vdW-DF-cx run on 1T-ZrSe2 [P-3m1] finished: energy of formation = -1.36 eV per atom